According to PET-OMat-S (machine-learned potential), Zr5In (P-62m) has a unit-cell volume (Z = 1) of 138.1 Å³.
According to vdW-DF3-opt2, CdI2-type titanium(II) chloride (#164) has a conventional cell volume of 56.94 Å³, a number of atoms in the cell of 3 and a volume per atom of 18.98 Å³.
According to DFT-HSE06, Hg2Zn4SeTe5 (P3m1) has a unit cell volume (12 atoms) of 360.0 Å³ and a volume per atom of 30.00 Å³.
At the PET-OMATPES (a learned potential that was trained on r2SCAN), at its own relaxed structure and not DFT's level, AlB2-type titanium diboride (#191) shows a unit cell volume (Z = 1) of 25.62 Å³.
According to DFT-HSE06, In<sub>2</sub>Ga<sub>2</sub>N<sub>3</sub>Sb (#160) has a unit-cell volume (hexagonal axes, Z = 3) of 411.7 Å³ and a volume per atom of 17.16 Å³.
At the r2SCAN+rVV10 level, La<sub>6</sub>ZnSe<sub>5</sub> (#12) shows a unit cell volume of 685.2 Å³, a number of formula units Z of 2 and a volume per atom of 28.55 Å³.
At the r2SCAN+D4 level, Nb<sub>7</sub>Se<sub>2</sub> (#139) shows a conventional cell volume of 338.6 Å³ and a number of formula units Z of 2.
According to DFT-r2SCAN, ZnGe(BO3)2 (R-3) has a unit cell volume (hexagonal axes, Z = 3) of 262.2 Å³ and a volume per atom of 8.740 Å³.